r²SCAN run on Al3 Li7 O8 [P-1] finished: unit-cell volume (36 atoms) = 338.8 Å³
SevenNet-l3i5 (machine-learned potential) run on B2 Ba2 Ni1 O6 [C2/m] finished: unit-cell volume = 288.6 Å³, number of formula units Z = 2
PBE run on Ag3 Cu3 Sn2 [R-3m] finished: unit-cell volume (hexagonal axes) = 412.5 Å³, number of atoms in the cell = 24, volume per atom = 17.19 Å³
r²SCAN run on As32 Ni1 Os15 [C2/m] finished: unit-cell volume (96 atoms) = 1634 Å³
PBEsol+D3(BJ) run on B1 NaH finished: unit-cell volume (Z = 4) = 102.5 Å³, volume per atom = 12.81 Å³
r²SCAN run on Cu5 Zr3 [Cmcm] finished: unit-cell volume (32 atoms) = 510.4 Å³
r2SCAN+D3 run on GaCl [Fm-3m] finished: unit-cell volume = 230.7 Å³, number of atoms in the cell = 8
PBE+U run on FeNi2ReO6 [R3] finished: unit-cell volume (hexagonal axes) = 317.4 Å³, number of atoms in the cell = 30